Simulation summary

At the r2SCAN+U level, Tl₂GaPuBr₆ (thallium gallium plutonium bromide) [P2₁/c] shows a unit cell volume of 708.2 Å³ and a number of atoms in the cell of 20.
At the DFT-PBEsol level, the Ca-Sc-Pt compound Ca₃ScPt₄ [P4/mmm] shows a unit cell volume (Z = 1) of 155.9 Å³.
According to DFT-PBE, KBiTe₂ (potassium bismuth telluride) [R3̄m] has a volume of the unit cell (hexagonal axes, 12 atoms) of 456.5 Å³.
At the vdW-DF-cx level, rock-salt hafnium nitride shows a unit cell volume of 92.29 Å³ and a number of formula units Z of 4.
According to DFT-HSE06, Mg₄ZnSTe₂Se₂ [P1] has a volume of the conventional unit cell of 273.9 Å³ and a number of formula units Z of 1.
According to DFT-PBEsol, Ca₃MgPAsI₂ [Pm] has a cell volume of 226.3 Å³, a number of formula units Z of 1 and a volume per atom of 28.29 Å³.
According to PET-OMat-S (machine-learned potential), Ag2RhAu [Cmmm] has a cell volume V (Z = 2) of 134.8 Å³ and a volume per atom of 16.85 Å³.
According to r2SCAN+D3(BJ), Cu₂CrCl₆ (copper chromium chloride) [R3] has a volume of the unit cell (hexagonal axes) of 571.0 Å³ and a number of atoms in the cell of 27.